r²SCAN gives As4Ca2HfSc (space group P2/m) an electron occupation of the 3d subshell per scandium atom of 1.7, an electron occupation of the 5d subshell per hafnium atom of 2.7, an electron occupation of the 4s subshell per arsenic atom of 1.7, an As 4s-band center vs. EF (occupied states) of -9.93 eV, an electron occupation of the 4p subshell per arsenic atom of 4.3 and an As 4p-band center vs. EF (occupied states) of -1.79 eV.

r²SCAN + SOC predicts that ScVFe4 (space group F-43m) has an orbital magnetic moment of scandium with spins along the a axis of -0.003 Bohr magnetons, an orbital magnetic moment of vanadium with spins along the a axis of -0.038 Bohr magnetons and an orbital magnetic moment of iron with spins along the a axis of 0.038 Bohr magnetons.

DD-RSH-CAM gives a N vacancy in cubic hafnium(IV) nitride (remark: further charges may be stable) a triple donor level (+3/+2) above Ev of 0.55 eV, a triple donor level (+3/+2) below Ec of 1.33 eV, a double donor level (+2/+1) above Ev of 0.81 eV, a double donor level (+2/+1) below Ec of 1.06 eV, a donor level (+1/0) above Ev of 1.87 eV and a donor level (+1/0) below Ec of 0.00 eV.

r²SCAN predicts that Cr4GaMo (space group F-43m) has a free-carrier plasma frequency of 4.62 eV, a root-mean-square Fermi velocity of 4.30 ×10⁵ m/s and a bulk resistivity × electron mean free path of 10.2 ×10⁻¹⁶ Ω m².